DFT results

crystal & space group & functional & lightness in the CIE L*a*b* color space & a* coordinate in CIELAB color space & CIELAB yellow-blue coordinate b* & C* \\
\hline
Ba$_{5}$In$_{3}$Ga$_{2}$Sn & P-6m2 & r²SCAN & 77 & 2 & 2 & 3 \\
Sr3Ca3Au4 & Amm2 & r²SCAN & 86 & 0.00 & 6 & 6 \\
LaRuGe$_{2}$ & Pnma & r²SCAN & 74 & 2 & 3 & 4 \\
Au$_{2}$PoS & Cm & r2SCAN+rVV10 & 77 & -1 & 3 & 3 \\
Ta$_{2}$WRu & Fm-3m & r²SCAN & 84 & 0.00 & 6 & 6 \\
Sc4Pd2In5 & P2/m & r²SCAN & 78 & 1 & 7 & 7 \\
Pd$_{8}$Bi$_{2}$Se & Immm & r²SCAN & 78 & 2 & 8 & 8 \\
AuNSc2Y & P4/mmm & r²SCAN & 71 & -3 & 2 & 4 \\
Ni$_{9}$Zn$_{2}$Al & P4/mmm & r²SCAN & 85 & -1 & 4 & 4 \\
CoBiSb & Pmn2$_{1}$ & r²SCAN & 79 & 2 & -3 & 3 \\
La5Cu2Zn5 & C2/m & r²SCAN & 83 & 0.00 & 8 & 8 \\
CaPt4Au8 & I4/mmm & r²SCAN & 78 & 0.00 & 4 & 4 \\
Mg$_{3}$Ag$_{4}$Ga & I4/mmm & r²SCAN & 86 & -1 & -6 & 6 \\
Zr3Rh2Cu & P4/mmm & r²SCAN & 78 & 5 & 25 & 26 \\
MgAu$_{4}$Zn$_{2}$Al & R-3m & r²SCAN & 89 & 0.00 & -5 & 5 \\
WPt$_{9}$Al$_{2}$ & P4/mmm & r²SCAN & 83 & -1 & 1 & 2 \\
Ti$_{5}$Sn$_{2}$C$_{3}$ & R-3m & r²SCAN & 74 & -1 & 0.00 & 1 \\
Cu$_{3}$TiTe$_{2}$S$_{2}$ & Cmm2 & r²SCAN & 63 & -9 & -2 & 9 \\
ZrTaMo$_{2}$ & Imm2 & r²SCAN & 81 & 1 & 3 & 3 \\
Pd$_{8}$GeSb$_{2}$ & Immm & r²SCAN & 80 & 1 & 5 & 5 \\
NiPd$_{4}$Zn$_{3}$ & P4/mmm & r²SCAN & 81 & -1 & 2 & 2 \\
ErNb$_{6}$Sn$_{5}$ & R-3m & r²SCAN & 75 & 1 & 1 & 2 \\
ScGa4 & Imma & r²SCAN & 88 & 0.00 & 1 & 2 \\
Ca$_{2}$RhPdN & P4/mmm & r²SCAN & 82 & 1 & 8 & 8 \\
Zr$_{3}$RhIrAuZn$_{3}$ & P-6 & r²SCAN & 80 & -3 & 2 & 4 \\
Sc$_{2}$ZnGa$_{9}$ & P4/mmm & r²SCAN & 91 & 0.00 & 1 & 1 \\
HfPt$_{2}$Au & P4/mmm & r²SCAN & 77 & -3 & 2 & 4 \\
Mg$_{6}$AuGa$_{2}$ & Immm & r²SCAN & 76 & 17 & -9 & 19 \\
ThCr2Si2-type TlCo$_{2}$S$_{2}$ & - & r²SCAN & 70 & -5 & 13 & 14 \\
YPtZn & Cmcm & r²SCAN & 78 & -1 & 14 & 14 \\
Sc$_{3}$PtO & Cmcm & r²SCAN & 75 & -1 & 19 & 19 \\
V$_{3}$Ru$_{4}$Cu & R-3m & r²SCAN & 85 & -1 & 0.00 & 1 \\